DFT results

1. amorphous Al2MgO4, copper interstitial (Cu_i), site average: DFT-HSE06 (remark: this method missed its lab check; a learned potential made the glass; often inside a band) vertical level above valence band (charge 0 to -1) 5.44 eV, vertical level below conduction band (charge 0 to -1) -0.26 eV
2. amorphous Na2Si2O5, antimony substitutional on silicon (Sb_Si), site average: DFT-HSE06 (remark: this method missed its lab check; a learned potential made the glass; HSE06 spreads holes too much in silica) vertical level above valence band (charge +1 to 0) 4.76 eV, vertical level below conduction band (charge +1 to 0) 0.46 eV, vertical level above valence band (charge 0 to -1) 4.17 eV, vertical level below conduction band (charge 0 to -1) 1.05 eV, vertical level above valence band (charge -1 to 0) 0.55 eV, vertical level below conduction band (charge -1 to 0) 4.67 eV
3. amorphous Ga2O3, sulfur substitutional on gallium (S_Ga), site average: DFT-HSE06 (remark: this method missed its lab check; a learned potential made the glass; often inside a band) vertical level above valence band (charge +2 to +3) -0.29 eV, vertical level below conduction band (charge +2 to +3) 4.04 eV
4. amorphous GeO2, interstitial H, mean over sites: DFT-HSE06 (remark: this method missed its lab check; a learned potential made the glass) vertical level above valence band (charge 0 to +1) 1.58 eV, vertical level below conduction band (charge 0 to +1) 3.60 eV, vertical level above valence band (charge -1 to 0) 2.20 eV, vertical level below conduction band (charge -1 to 0) 3.04 eV
5. amorphous SiN1.333, strontium substitutional on silicon (Sr_Si), site average: DFT-HSE06 (remark: this method missed its lab check in oxides; a learned potential made the glass) vertical level above valence band (charge -1 to -2) 2.83 eV, vertical level below conduction band (charge -1 to -2) 1.42 eV
6. amorphous La2Si2O7, interstitial Pt, mean over sites: DFT-HSE06 (remark: this method missed its lab check; a learned potential made the glass) vertical level above valence band (charge -1 to 0) 2.18 eV, vertical level below conduction band (charge -1 to 0) 3.65 eV
7. amorphous Hf2Si2O5N2, Mn on Si's site, mean over sites: DFT-HSE06 (remark: this method missed its lab check in oxides; a learned potential made the glass; only 3 of 6 sites gave a value) vertical level above valence band (charge -1 to 0) 0.17 eV, vertical level below conduction band (charge -1 to 0) 4.23 eV
8. amorphous Ta2O5, palladium substitutional on tantalum (Pd_Ta), site average: DFT-HSE06 (remark: this method missed its lab check; a learned potential made the glass) vertical level above valence band (charge -4 to -3) 2.75 eV, vertical level below conduction band (charge -4 to -3) 2.14 eV